Computed values

Cs2La10Co2I17 in C2/m by r2SCAN+rVV10 -> separation of the two highest valence bands in the VBM spin channel 0.23 eV
Ag2CuPS4 in I-4 by r2SCAN shifted to the HSE06 gap -> refractive index extrapolated to infinite wavelength 2.59, ε_inf 6.73, n at 589 nm 2.81, Δn (long-wavelength limit) 0.032, birefringence at a wavelength of 589 nm 0.026, photon energy at which the direct absorption coefficient reaches 1 μm⁻¹ 2.55 eV
InGaAlSb3 in Imm2, Ni_Ga, under the most favorable growth conditions for the defect by r2SCAN+rVV10 with HSE06 band edges -> formation energy (charge 0, Fermi level at VBM) 2.01 eV, formation energy (charge -1, Fermi level at VBM) 2.16 eV, formation energy (charge -2, Fermi level at VBM) 2.90 eV, formation energy (charge -3, Fermi level at VBM) 4.23 eV
Ba2SrAu3 in P-3m1 by r²SCAN -> mean Bader basin volume V_Bader of Ba 26.9 Å3, mean Bader basin volume V_Bader of Sr 20.5 Å3, mean Bader basin volume V_Bader of Au 36.1 Å3
Mn3Ge2 in R-3m, (0001) surface by r²SCAN -> surface energy per unit area 1.34 J m⁻²
CdBeTe2 in I-42d by r2SCAN and r2SCAN+rVV10 -> largest electro-optic tensor element r_ij 3.19 pm/V, maximum electro-optic figure of merit n³r 65.0 pm/V, largest n³r divided by the dielectric constant along the field 6.70 pm/V
Zr2PdAl3 in R-3m by r²SCAN -> intraband plasma frequency 3.76 eV, root-mean-square Fermi velocity 4.31 ×10⁵ m/s, bulk resistivity × electron mean free path 15.9 ×10⁻¹⁶ Ω m², min. plasma freq. 3.72 eV, largest principal value of ω_p 3.84 eV, ρλ product along the best axis 15.1 ×10⁻¹⁶ Ω m²
V2Pd in P4/nmm by LDA -> volume 13.1 Å³ per atom
PrAuGe in P63mc by HSE06 -> intrinsic carrier density at 300 K 7e+20 cm^-3, intrinsic carrier density at 600 K 7.5e+20 cm^-3, intrinsic carrier density at 900 K 8.4e+20 cm^-3
LiPd2Pt in Cmmm by r²SCAN -> magnetization M 0.00 μB/atom
cobalt metaborate in Cc by r2SCAN+U -> calculated band gap E_g 3.73 eV
SrPdP2O7 in Imma by r2SCAN with spin–orbit coupling (remark: The undoped crystal's own electrons and holes change the coefficient by 10 μV/K or more up to 10¹⁹ per cm³ at 900 K, and the second set's often at heavier doping and lower temperature too. Those values hang on the gap, and on giving electrons and holes the same relaxation time. r2SCAN usually makes a gap too narrow. HSE06 gives these bands a gap of 2.55 eV) -> S (undoped, τ ∝ 1/DOS, 600 K) 862 μV K⁻¹, S (undoped, τ ∝ 1/DOS, 900 K) 624 μV K⁻¹
Ra2P2S6(0 1 0) surface in P21/c by r²SCAN -> surface energy per unit area 0.29 J m⁻²
TlPb2Cl5 in P21/c by r2SCAN with spin–orbit coupling -> spin splitting of the valence band 0.00 meV, coefficient α of the SOC-induced valence-band spin splitting 0.00 eV Å, conduction-electron spin splitting 0.00 meV, spin-splitting parameter α of the conduction band 0.00 eV Å
KBa3Hf2Nb2O12 in P-4m2 by r2SCAN, from the Fermi surface -> ⟨ω_p⟩ 2.50 eV
tetragonal silver indium selenide, Ag_i by HSE06 -> (+/0) thermodynamic transition level above the valence band edge 0.92 eV, (+/0) thermodynamic transition level below the conduction band edge 0.01 eV
BaAlGaO4 in Cc by MACE-MPA-0 (machine-learned potential) -> ΔH_f -2.79 eV per atom
NiRhPtSn in F-43m by r²SCAN -> ΔH_f -0.24 eV per atom
YCo2Al5 in Immm by r²SCAN -> elastic shear modulus 53.0 GPa, elastic modulus 137 GPa, Poisson's ratio σ 0.29, ρ 4.41 g/cc, B 106 GPa, universal anisotropy index A^U 0.43
C26H30Cu2N4O10 in P-1 by r2SCAN with spin–orbit coupling -> orbital moment per Cu atom for M ∥ [1 −0.58 0.37] 0.025 Bohr magnetons, orbital moment per Cu atom for M ∥ [0.46 1 −0.37] 0.026 Bohr magnetons
BaBiFeTiO6(0 0 1) surface in Pmc21 by r2SCAN+U (remark: may be polar) -> surface energy per unit area 1.17 J m⁻²
BaGa2Te2S2 in Cccm, T/K = 600 by r2SCAN+rVV10 -> lattice contribution to the thermal conductivity 0.76 W/(m·K), κ_lat without phonon-isotope scattering 0.76 W/(m·K), lattice thermal conductivity κ_L for 100 nm grains 0.67 W/(m·K), phonon thermal diffusivity D_ph 0.58 mm²/s, heat capacity at constant volume (C_v) 1.32 MJ/(m³ K), anharmonic linewidth/frequency (heat-capacity-weighted, %) 4.7
BaMgO2 in Cmcm, H_i by HSE06 -> (+/−) thermodynamic transition level above the valence band edge 3.58 eV, (+/−) thermodynamic transition level below the conduction band edge 1.11 eV
Ag4Bi2O5 in Pnna by r²SCAN -> phonon free energy F_ph(50 K) 41 meV per atom, phonon free energy F_ph(100 K) 36 meV per atom, phonon free energy F_ph(200 K) 15 meV per atom, phonon free energy F_ph(298 K) -15 meV per atom, phonon free energy F_ph(600 K) -148 meV per atom, phonon free energy F_ph(1000 K) -383 meV per atom